[r2SCAN+rVV10] InP(110) (F-43m) deposited on CuScS2(11-20) (P3m1): ideal work of separation = 0.66 J/m2, shortest nearest-neighbour distance across the interface = 2.24 Å, interfacial dipole shift = -0.08 eV
[r2SCAN with HSE06 band edges] zinc silicate-II, Zn vacancy defect (remark: further charges may be stable): zero-phonon energy for electron capture at a centre of charge -1 = 2.57 eV, reorganization energy for electron capture by the q = -1 defect = 1.05 eV, average phonon energy ⟨ħω⟩ for electron trapping at a defect of charge -1 = 80 meV, lower bound to the Huang-Rhys S factor for electron capture at a centre in charge state -1 = 13.2, classical barrier for electron capture by multiphonon emission at a center of charge -1 = 0.55 eV, peak photon energy emitted if electron capture by the -1 charge state is radiative = 1.52 eV
[r2SCAN+rVV10] K5TlCl6 (space group No. 12): electron band mass = 1.00 m_e
[r2SCAN+rVV10] Ba2AlBi2 (space group No. 72): imaginary part of the dielectric constant due to interband transitions at 3 eV = 13, imaginary part of the dielectric constant due to interband transitions at 5 eV = 6.6
[r2SCAN+rVV10] Cs2CdBr2F2 (space group No. 139): Cs-site V_zz = 5.45 ×10²¹ V/m², cesium electric field gradient (EFG) asymmetry parameter = 0.00, magnitude of e²qQ/h at the Cs site = 0.452 MHz, highest ν_NQR(Cs) = 0.097 MHz, Cd-site V_zz = -9.03 ×10²¹ V/m², cadmium electric field gradient (EFG) asymmetry parameter = 0.00
[SCAN] YAl2 (space group Fd-3m): isotropic shear modulus = 63.7 GPa, polycrystalline Young's modulus E = 153 GPa, ν (polycrystalline) = 0.198, c11 = 184 GPa, c12 = 34.5 GPa, c13 = 34.5 GPa [lab value: C11 = 171 GPa]
[DFT (PBEsol)] HfTiN (space group No. 156): mean density of states in a window of roughly ±0.4 eV centred on E_F = 0.764 states/eV per atom
[DFT (r2SCAN)] Ca2Pd3Si5 (space group No. 72): heat of formation = -0.68 eV atom⁻¹
[r2SCAN+rVV10 with HSE06 band edges] Cs3AsS4 (cesium tetrathioarsenate) (space group No. 62), substitutional F on the S site, 4c (0.21, 0.25, 0.75) (remark: further charges may be stable): emission FWHM at 300 K for electron capture in charge state 0 = 0.56 eV
[DFT (r2SCAN)] YAl3C3 (space group No. 194), neutral C vacancy defect, 4f site at (1/3, 2/3, 0.09), C-rich limit: formation enthalpy = 1.31 eV
[r2SCAN+rVV10] C14H18O7 (space group No. 4): average net Bader charge per C atom = 0.39 e, average net Bader charge per H atom = 0.15 e, average net Bader charge per O atom = -1.18 e
[DFT (r2SCAN)] Pd4TlSb2As (space group No. 44): resistivity–mean free path product along the worst axis = 19.1 ×10⁻¹⁶ Ω m²
[r2SCAN+U] Mn2SiF8 (space group No. 12): Θ_CW = -20 K
[hybrid DFT (HSE06)] SrCuO2(O2) (space group No. 2), (0 0 1) facet, O termination above O and SrO, from the bulk band edges: surface electron affinity (EA) = 3.50 eV
[r2SCAN+rVV10] C10H10ClNO4 (space group No. 11): bulk modulus of elasticity = 14.0 GPa
[hybrid DFT (HSE06)] ZnSe (space group R3m), +1% biaxial strain in the (0001) plane: a-axis length = 4.069 Å, unit cell dimension c = 39.33 Å, ρ = 5.101 g/cm3, avg. NN distance r_NN = 2.474 Å, min. Se–1NN distance = 2.471 Å, d_max from Se to its first coordination shell = 2.484 Å [lab value: unstrained ZnSe (phase not stated): density = 5.28 g/cm³ (4 K)]
[r2SCAN+rVV10] Pnma BaCu2Se2(001) on P4mm BaTiO3(100), fit 2: ideal work of separation = 1.03 J/m2, shortest nearest-neighbour distance across the interface = 2.55 Å, interfacial dipole shift = -1.25 eV
[r2SCAN+rVV10 with HSE06 band edges] AgInO2(11-20) (R-3m) contacted by ZrTe(11-20) (P-6m2) (remark: this method failed a lab check: a barrier's change between two metals on one substrate): electron barrier height = -0.10 eV, hole barrier height = 1.72 eV
[r2SCAN+DMFT at 600 K with a fixed double counting, paramagnetic] Ti2Al4C5 (space group R-3m): paramagnetic DMFT band gap = 0.0 eV, DMFT mass renormalization = 1.04, largest DMFT instantaneous local moment m_inst along the spin quantisation axis = 1.47 μB, maximum persistent local magnetic moment along one axis in the paramagnetic state (DMFT) = 0.00 μB
[hybrid DFT (HSE06)] BiMgIrO6 (space group No. 163): calculated energy gap = 0.88 eV
[DFT (r2SCAN)] PaUO5 (space group C2/c): energy above the hull (EAH) = 11 meV atom⁻¹, cohesive energy = 7.40 eV atom⁻¹, ρ = 8.05 g/cm3, formation energy with SOC = -3.708 eV atom⁻¹
[DFT (r2SCAN)] ordered VSi0.5Ge0.5 (space group No. 4): mean density of states in a window of roughly ±0.4 eV centred on E_F = 0.562 states/eV per atom, highest Γ-point phonon frequency of the simulation cell = 448.4 cm⁻¹, ΔE_mix vs. P213 VGe and P213 VSi = 10.82 meV atom⁻¹
[r2SCAN+rVV10 and r2SCAN] Bi2S3 (bismuth sulfide) (space group No. 166): average ħω_LO = 29 meV
[r2SCAN+U] orthorhombic CaMoO3, neutral O vacancy defect, lattice site 8d, (x, y, z) = (0.21, 0.55, 0.69), μ_O at the O-rich limit: total moment difference (final − initial) = 0.0 μB
[r2SCAN+rVV10] Al–Ti–Y–O glass (20.8 at.% Al, 11.3 at.% Ti, 5.7 at.% Y and 62.3 at.% O) (remark: a learned potential made the glass; this method failed its lab check; its conductivities tend to be low): harmonic Allen-Feldman heat conductivity at 300 K = 1.20 W/(m·K), thermal diffusivity at 300 K = 0.479 mm²/s
[DFT (r2SCAN)] Sc2Co5ZnB2 (space group No. 127): resistivity–mean free path product along the worst axis = 39.1 ×10⁻¹⁶ Ω m², spin polarization of the current = 4 %
[DFT (r2SCAN)] AgSbS2 (silver antimony sulfide) (space group No. 227): heat of formation = -0.19 eV atom⁻¹ [lab value: AgSbS2 (phase not stated): formation enthalpy = -103 kJ/mol (298 K, EMF)]
[r2SCAN+U] BaCuP2O7 (space group No. 2): energy above the hull (EAH) = 0.0 meV atom⁻¹, ρ = 4.36 g/cm3
[hybrid DFT (HSE06)] CaC2O2N2 (calcium cyanate) (space group No. 161): calculated energy gap = 5.12 eV
[DFT (r2SCAN)] TiCuZn6 (space group No. 38): Ti 3d contribution to N(E_F) in states per eV per Ti atom = 1.52, Cu 3d contribution to N(E_F) in states per eV per Cu atom = 0.090, Zn 3d contribution to N(E_F) in states per eV per Zn atom = 0.010
[r2SCAN+DMFT at 600 K with a fixed double counting, paramagnetic] CrMn4B3 (space group No. 140), double counting: fixed, bands: r2scan, kelvin: 600: paramagnetic DMFT band gap = 0.0 eV, maximum persistent local magnetic moment along one axis in the paramagnetic state (DMFT) = 0.90 μB, largest DMFT instantaneous local moment m_inst along the spin quantisation axis = 2.12 μB
[hybrid DFT (HSE06)] GaN (gallium nitride), substitutional Fe on the Ga site next to Li at an interstitial site (remark: shallow levels aren't counted): maximum stable defect charge q = 1 e, minimum stable charge = 0 e